When Ba3Mg2CdO6 (space group C2) is calculated with rSCAN (remark: doubtful), the hole mass (harmonic mean over directions) is 5.623 m_e.
When the BaZn2AlGe (1 0 0) surface (space group I4mm) (11.1 Å thick) is calculated with HISS+SOC, the calculated band gap is 0.0 eV.
When BiSbOSe2 (space group Cmc21) is calculated with MACE-MPA-0+D3(BJ) (machine-learned potential), the volume is 24 Å³ per atom.
When Rb2CuAuBr2Cl4 (space group I4/mmm) is calculated with r2SCAN+rVV10, the nearest neighbours (Cu–Br) is 2.33 Å, the nearest neighbours (Au–Cl) is 2.37 Å and the nearest neighbours (Rb–Br) is 3.54 Å.
When YAgSSe (space group Cmm2) is calculated with DFT (PBEsol), the hole mass (harmonic mean over directions) is 0.548 m_e, the shear modulus (Hill average) is 30.23 GPa, the Young's modulus (Hill average) is 78.35 GPa, the energy relative to the P21 structure is 1.73 meV/atom and the Poisson's ratio (Hill average) is 0.296.
When BaMnAgAs2 (space group I-4m2) is calculated with r2SCAN meta-GGA, the quadrupole coupling size (As) is 35.9 MHz and the highest NQR line (As) is 18.3 MHz.
We ran r2SCAN meta-GGA on Ga2Al2N3Sb (space group Cmm2) and found that its density is 5.091 g/cm³, its mean distance to the nearest neighbour is 2.049 Å, its lattice constant a is 6.741 Å, its lattice constant b is 7.065 Å, its lattice constant c is 4.892 Å and its mean distance from the Sb site to its 4 nearest neighbours is 2.437 Å.
We ran r2SCAN meta-GGA on Zn16Zr15TiN32 (space group P1) and found that its largest coupling of a longitudinal thickness vibration is 39.0 %, its largest longitudinal piezoelectric strain coefficient is 199.4 pC/N, its largest longitudinal piezoelectric stress coefficient is 3.49 C/m², its largest transverse coefficient e31,f of a clamped film is 5.45 C/m², its largest longitudinal piezoelectric voltage coefficient is 215.8 mV m/N and its largest harvesting figure e31,f²/ε is 73.7 GPa.